Task: estimate the r²SCAN result for Ni2Au3CuSn6 (P-31m) (-0.5% biaxial strain in the (0001) plane).
Answer: E(ε) − E(0) 0.588 meV/atom and average of the two in-plane principal stresses (tension taken as positive) -0.799 GPa

Task: estimate the optB86b-vdW result for wurtzite CdSe (P6$_{3}$mc) (-2.25% uniaxial strain along [11-20]).
Answer: E(ε) − E(0) 1.767 meV/atom and tension-positive uniaxial stress -0.858 GPa

Task: estimate the rev-vdW-DF2 result for ordered Hf$_{0.5}$Ti$_{0.5}$S$_{1.5}$Se$_{0.5}$ (Cm) (+3.6% shear strain between [001] and [010]).
Answer: E(ε) − E(0) 3.881 meV/atom and τ$_{shear}$ 1.842 GPa

Task: estimate the GGA-PBEsol result for ordered Mg$_{0.8}$Zn$_{0.2}$O (R-3m) (+1.6% biaxial strain in the (0001) plane, other dimensions held).
Answer: E(ε) − E(0) 5.658 meV/atom and average of the two in-plane principal stresses (tension taken as positive) 6.217 GPa

Q: What does rigid-ion Morse (force field) give for triclinic CaGe$_{2}$O$_{5}$ (-0.75% biaxial strain in the (001) plane) (remark: doubtful)?
A: The E(ε) − E(0) is 1.062 meV/atom and the average of the two in-plane principal stresses (tension taken as positive) is -1.951 GPa.

Q: What does MS-PBEl give for CdZn3Se4 (P-4m2) (+1.5% biaxial strain in the (110) plane)?
A: The E(ε) − E(0) is 3.624 meV/atom and the average of the two in-plane principal stresses (tension taken as positive) is 1.324 GPa.

Q: What does PET-MAD-S 1.6+D3(BJ) (machine-learned potential) give for ZrPt$_{2}$Se$_{6}$ (C2/m) (-2.4% biaxial strain in the (001) plane)?
A: The E(ε) − E(0) is 6.603 meV/atom and the average of the two in-plane principal stresses (tension taken as positive) is -1.983 GPa.

Q: What does GFN1-xTB (tight binding) give for GaAl$_{2}$As$_{3}$ (P3m1) (+0.8% biaxial strain in the (11-20) plane)?
A: The E(ε) − E(0) is 1.043 meV/atom and the average of the two in-plane principal stresses (tension taken as positive) is 0.928 GPa.

Q: What does GGA-PBEsol give for SbAsN6 (R3) (+1.5% uniaxial strain along [11-20], other dimensions held)?
A: The E(ε) − E(0) is 1.060 meV/atom and the tension-positive uniaxial stress is 1.872 GPa.

Task: estimate the rev-vdW-DF2 result for scheelite-type YVO$_{4}$ (-3% biaxial strain in the (100) plane).
Answer: E(ε) − E(0) 14.76 meV/atom and average of the two in-plane principal stresses (tension taken as positive) -6.644 GPa

Q: What does HISS give for Fe$_{2}$Si (P-3m1) (+0.5% biaxial strain in the (0001) plane) (remark: doubtful)?
A: The E(ε) − E(0) is 0.709 meV/atom and the average of the two in-plane principal stresses (tension taken as positive) is 1.916 GPa.

Q: What does PET-OMat-S (machine-learned potential) give for V$_{4}$Co$_{5}$Sb$_{5}$ (I-4) (-1% biaxial strain in the (100) plane)?
A: The E(ε) − E(0) is 2.518 meV/atom and the average of the two in-plane principal stresses (tension taken as positive) is -2.396 GPa.

Q: What does r²SCAN+rVV10 give for scheelite-type ScVO$_{4}$ (I4$_{1}$/a) (-0.75% biaxial strain in the (001) plane)?
A: The E(ε) − E(0) is 1.376 meV/atom and the average of the two in-plane principal stresses (tension taken as positive) is -2.864 GPa.

Q: What does PET-OMAD-S (machine-learned potential) give for IrSnTe$_{4}$ (C2/m) (+4.5% uniaxial strain along [001], other dimensions held)?
A: The E(ε) − E(0) is 16.43 meV/atom and the tension-positive uniaxial stress is 4.242 GPa.

Q: What does SevenNet-l3i5 (machine-learned potential) give for Ta$_{5}$Mn (Cmmm) (-4.5% biaxial strain in the (001) plane, other dimensions held)?
A: The E(ε) − E(0) is 103.0 meV/atom and the average of the two in-plane principal stresses (tension taken as positive) is -23.18 GPa.

Task: estimate the PET-OMat-S (machine-learned potential) result for rock-salt BaTe (Fm-3m) (+1.5% biaxial strain in the (110) plane).
Answer: E(ε) − E(0) 3.139 meV/atom and average of the two in-plane principal stresses (tension taken as positive) 0.741 GPa

Q: What does MACE-MPA-0 (machine-learned potential) give for Fe$_{6}$PtPdNi$_{2}$ (P4mm) (-3% biaxial strain in the (001) plane)?
A: The E(ε) − E(0) is 6.090 meV/atom and the average of the two in-plane principal stresses (tension taken as positive) is -3.106 GPa.

Task: estimate the DFT-LDA result for α-PbO (+1.5% biaxial strain in the (110) plane).
Answer: E(ε) − E(0) 2.463 meV/atom and average of the two in-plane principal stresses (tension taken as positive) 1.302 GPa

Task: estimate the PET-MAD-S 1.6 (machine-learned potential) result for KClF$_{6}$ (R-3m) (-0.8% biaxial strain in the (11-20) plane).
Answer: E(ε) − E(0) 0.230 meV/atom and average of the two in-plane principal stresses (tension taken as positive) -0.331 GPa

Q: What does GGA-PBEsol give for zinc-blende CdTe (F-43m) (-1% biaxial strain in the (111) plane)?
A: The E(ε) − E(0) is 1.730 meV/atom and the average of the two in-plane principal stresses (tension taken as positive) is -0.741 GPa.

Task: estimate the WC result for TaAs$_{2}$ (C2/m) (+1.5% shear strain between [010] and [001]).
Answer: E(ε) − E(0) 1.323 meV/atom and τ$_{shear}$ 1.595 GPa

Task: estimate the BEEF-vdW result for ordered Mg$_{0.875}$Zn$_{0.125}$ (P-6m2) (-1% uniaxial strain along [1-100]).
Answer: E(ε) − E(0) 0.427 meV/atom and tension-positive uniaxial stress -0.664 GPa

Q: What does DFT-LDA give for Sc$_{2}$InN$_{3}$ (I4/mmm) (+0.75% biaxial strain in the (001) plane)?
A: The E(ε) − E(0) is 1.462 meV/atom and the average of the two in-plane principal stresses (tension taken as positive) is 3.091 GPa.

Task: estimate the MACE-MPA-0 (machine-learned potential) result for rhombohedral LaAlO$_{3}$ (R-3c) (-3% biaxial strain in the (0001) plane).
Answer: E(ε) − E(0) 27.53 meV/atom and average of the two in-plane principal stresses (tension taken as positive) -13.68 GPa

Task: estimate the PET-OMAD-S (machine-learned potential) result for Pb$_{3}$Sn$_{2}$S$_{4}$Se (R3m) (-1.6% biaxial strain in the (0001) plane).
Answer: E(ε) − E(0) 2.139 meV/atom and average of the two in-plane principal stresses (tension taken as positive) -0.847 GPa

Task: estimate the optB86b-vdW result for Ag (Fm-3m) (+3% biaxial strain in the (111) plane) (remark: doubtful).
Answer: E(ε) − E(0) 15.18 meV/atom

Task: estimate the GFN1-xTB (tight binding) result for ordered Si$_{0.5}$Ge$_{0.5}$ (Amm2) (+4.5% shear strain between [100] and [001]).
Answer: E(ε) − E(0) 7.028 meV/atom and τ$_{shear}$ 2.165 GPa

Q: What does r²SCAN+rVV10 give for GeBi$_{4}$Te$_{7}$ (P-3m1) (-2.4% uniaxial strain along [11-20], other dimensions held)?
A: The E(ε) − E(0) is 4.759 meV/atom and the tension-positive uniaxial stress is -1.947 GPa.

Q: What does PET-OMAD-S (machine-learned potential) give for stannite Cu2HgGeS4 (I-42m) (+1% biaxial strain in the (110) plane, other dimensions held)?
A: The E(ε) − E(0) is 2.070 meV/atom and the average of the two in-plane principal stresses (tension taken as positive) is 1.659 GPa.

Task: estimate the PET-MAD-S 1.6+D3(BJ) (machine-learned potential) result for ordered Mg$_{0.8}$Hg$_{0.2}$S$_{0.4}$Se$_{0.6}$ (R3m) (+1.2% shear strain between [11-20] and [0001]).
Answer: E(ε) − E(0) 0.239 meV/atom and τ$_{shear}$ 0.222 GPa